DFT results

Within r2SCAN+rVV10, a film of C49 ZrSi$_2$(010) on cubic BaTe(100) is found to have a minimum interfacial distance of 3.02 Å. a film of rhombohedral Pt$_3$Te$_4$(0001) on zircon-type ZrSiO$_4$(100) was studied in r2SCAN+rVV10, where its minimum interfacial distance equals 3.15 Å and its dipole potential step across the interface equals -0.11 eV. a film of cuprite Cu$_2$O(110) on tetragonal Cu$_2$CdSiTe$_4$(110) was studied in r2SCAN+rVV10, where its minimum interfacial distance equals 1.91 Å. Within r2SCAN+rVV10, a film of cubic TiC(100) on h-YInO$_3$(10$\bar{1}$0) is found to have a minimum interfacial distance of 1.99 Å and a dipole potential step across the interface of 0.765 eV. a film of cubic ZrRh$_3$(100) on monoclinic Sc$_2$Si$_2$O$_7$(110) was studied in r2SCAN+rVV10, where its minimum interfacial distance equals 2.15 Å and its dipole potential step across the interface equals 0.69 eV. Within r2SCAN+rVV10, a film of tetragonal WB(001) on cubic SiC$_2$N$_4$(100) is found to have a minimum interfacial distance of 1.50 Å. Fm-3m KH(100) on Fd-3m Si(100), fit 3 was studied in r2SCAN+rVV10, where its minimum interfacial distance equals 1.53 Å and its dipole potential step across the interface equals -1.98 eV. Within r2SCAN+rVV10, a film of fcc Pd(100) on wurtz-stannite Cu$_2$HgSiSe$_4$(010) is found to have a minimum interfacial distance of 2.24 Å and a dipole potential step across the interface of 0.274 eV. a film of cubic Cu$_3$NbSe$_4$(100) on orthorhombic SrBi$_2$Ta$_2$O$_9$(100) was studied in r2SCAN+rVV10, where its minimum interfacial distance equals 2.03 Å. a film of hexagonal Hf$_5$Al$_3$N(10$\bar{1}$0) on double perovskite Ca$_3$WO$_6$(010) was studied in r2SCAN+rVV10, where its minimum interfacial distance equals 2.05 Å and its dipole potential step across the interface equals 1.49 eV. a film of β′-NbRu(111) on rhombohedral SrCN$_2$(01$\bar{1}$2) was studied in r2SCAN+rVV10, where its minimum interfacial distance equals 2.15 Å. Within r2SCAN+rVV10, a film of orthorhombic SnS(100) on cuprite Cu$_2$O(110) is found to have a minimum interfacial distance of 2.15 Å. Within r2SCAN+rVV10, R-3c LaAlO3(01-12) on P63mc GaN(11-20) is found to have a minimum interfacial distance of 1.87 Å. Fd-3m SrPd2(100) on Fm-3m LiBr(100) was studied in r2SCAN+rVV10, where its minimum interfacial distance equals 2.76 Å and its dipole potential step across the interface equals 0.618 eV. Within r2SCAN+rVV10, a film of tetragonal Ti$_5$Te$_4$(110) on tetragonal MgF$_2$(100) is found to have a minimum interfacial distance of 2.23 Å and a dipole potential step across the interface of 0.08 eV. a film of β-Ta$_2$N(10$\bar{1}$0) on rhombohedral InGaZnO$_4$(11$\bar{2}$0) was studied in r2SCAN+rVV10, where its minimum interfacial distance equals 1.90 Å and its dipole potential step across the interface equals 0.299 eV. Within r2SCAN+rVV10, a film of α-Al(100) on orthorhombic Ta$_5$B$_6$(010) is found to have a minimum interfacial distance of 2.08 Å. Fm-3m ZrC(100) on Pm-3m CsPbF3(100) was studied in r2SCAN+rVV10, where its minimum interfacial distance equals 2.23 Å and its dipole potential step across the interface equals 0.759 eV. Within r2SCAN+rVV10, a film of α-W(110) on tetragonal GeO$_2$(100) is found to have a minimum interfacial distance of 1.95 Å and a dipole potential step across the interface of -0.98 eV. a film of C15 LuIr$_2$(111) on monoclinic TiS$_3$(10$\bar{1}$) was studied in r2SCAN+rVV10, where its minimum interfacial distance equals 2.20 Å and its dipole potential step across the interface equals -0.95 eV. a film of cubic Fe(100) on delafossite CuCrO$_2$(1$\bar{1}$02) was studied in r2SCAN+rVV10, where its minimum interfacial distance equals 1.92 Å and its dipole potential step across the interface equals 0.0732 eV. a film of rock-salt ThP(100) on cubic Ge(100), fit 4 was studied in r2SCAN+rVV10, where its minimum interfacial distance equals 2.87 Å and its dipole potential step across the interface equals -1.73 eV. Within r2SCAN+rVV10, a film of cubic TiC(100) on monoclinic As$_2$Te$_3$(001) is found to have a minimum interfacial distance of 1.94 Å and a dipole potential step across the interface of -0.07 eV. a film of hexagonal Ho(10$\bar{1}$0) on tetragonal Ba$_2$HfS$_4$(001) was studied in r2SCAN+rVV10, where its minimum interfacial distance equals 2.64 Å and its dipole potential step across the interface equals 1.48 eV.